DFT-r2SCAN run on cubic Laves phase SrIr2 finished: unit-cell volume = 456.5 Å³, number of atoms in the cell = 24, volume per atom = 19.02 Å³
DFT-r2SCAN run on Cu3Au4Ga (Pmma) finished: unit-cell volume (Z = 2) = 239.2 Å³
r2SCAN+D3(BJ) run on Ga2SnI6 (R3) finished: unit-cell volume (hexagonal axes) = 1095 Å³, number of atoms in the cell = 27, volume per atom = 40.57 Å³
DFT-PBEsol run on Ti3Nb3Al2C4 (P3m1) finished: unit-cell volume (Z = 1) = 152.6 Å³
DFT-r2SCAN run on K2PtIrTe4 (P-3m1, no. 164) finished: unit-cell volume = 230.0 Å³, number of formula units Z = 1, volume per atom = 28.75 Å³
DFT-r2SCAN run on EuGaGe (P63/mmc) finished: unit-cell volume (Z = 4) = 277.7 Å³
r2SCAN+D4+SOC run on CaAgSb (Pnma, no. 62) finished: unit-cell volume (12 atoms) = 295.4 Å³
vdW-DF3-opt2 run on cubic SrCl2 finished: unit-cell volume = 333.4 Å³, number of atoms in the cell = 12
DFT-PBE run on LiAgCO3 (Pm, no. 6) finished: unit-cell volume (Z = 2) = 151.2 Å³
GFN1-xTB (tight binding) run on hcp Cu finished: unit-cell volume = 27.98 Å³, number of atoms in the cell = 2
PET-OMat-S (machine-learned potential) run on B2 TiZn finished: unit-cell volume = 31.14 Å³, number of atoms in the cell = 2, volume per atom = 15.57 Å³
DFT-r2SCAN run on Ba2GdBiO6 (Fm-3m, no. 225) finished: unit-cell volume (40 atoms) = 650.8 Å³
DFT-PBE run on LaIr2Si2 (P4/nmm, no. 129) finished: unit-cell volume = 178.1 Å³, number of atoms in the cell = 10
DFT-r2SCAN run on KInO2 (R-3m, no. 166) finished: unit-cell volume (hexagonal axes, 12 atoms) = 173.8 Å³, volume per atom = 14.48 Å³
r2SCAN+rVV10 run on Tl3Bi2PuS6 (C2/m, no. 12) finished: unit-cell volume (Z = 2) = 644.9 Å³
r2SCAN+SOC run on Ag7Cu2 (C2/m, no. 12) finished: unit-cell volume (18 atoms) = 287.8 Å³, volume per atom = 15.99 Å³
SevenNet-l3i5 (machine-learned potential) run on PtNi2Si3 (R3m, no. 160) finished: unit-cell volume (hexagonal axes) = 250.0 Å³, number of formula units Z = 3
DFT-r2SCAN run on In2Ga7 (P-31m, no. 162) finished: unit-cell volume = 184.5 Å³, number of atoms in the cell = 9
MACE-MPA-0 (machine-learned potential) run on V2Ru2Ga (Cmcm, no. 63) finished: unit-cell volume (Z = 4) = 274.6 Å³
DFT-r2SCAN run on LuHSe (P-6m2) finished: unit-cell volume = 46.68 Å³, number of formula units Z = 1
DFT-PBE run on AlInSc2O6 (Cm, no. 8) finished: unit-cell volume = 230.9 Å³, number of formula units Z = 2, volume per atom = 11.54 Å³
DFT-PBEsol run on TaNb5C6 (P-62m) finished: unit-cell volume = 131.7 Å³, number of formula units Z = 1
PET-MAD-S 1.6+D3(BJ) (machine-learned potential) run on ordered Zn0.25Hg0.75Se (I-42m, no. 121) finished: unit-cell volume (16 atoms) = 436.8 Å³
r2SCAN+rVV10 run on MnSb2F12 (P-1, no. 2) finished: unit-cell volume (Z = 1) = 198.9 Å³
DFT-r2SCAN run on Na2CrO4 (Cmcm, no. 63) finished: unit-cell volume (28 atoms) = 379.3 Å³
HSE06+D3 run on TlPb2O2Br (P4/nmm, no. 129) finished: unit-cell volume (Z = 2) = 271.1 Å³, volume per atom = 22.59 Å³
DFT-r2SCAN run on ordered Hf0.5Ti1.5Ni2GaBi (C2, no. 5) finished: unit-cell volume (24 atoms) = 410.8 Å³
PBE+U run on GdNi9Sn4 (I4/mcm) finished: unit-cell volume (56 atoms) = 851.2 Å³
EAM (force field) run on W3Co2Ni (P-3m1, no. 164) finished: unit-cell volume (Z = 1) = 85.08 Å³
PBE+U run on LiVF5 (C2/c, no. 15) finished: unit-cell volume = 390.0 Å³, number of atoms in the cell = 28
DFT-PBEsol run on HfGeO4 (Cmmm, no. 65) finished: unit-cell volume = 132.7 Å³, number of atoms in the cell = 12
DFT-PBEsol run on La2YNi9 (R-3m, no. 166) finished: unit-cell volume (hexagonal axes, Z = 3) = 515.9 Å³, volume per atom = 14.33 Å³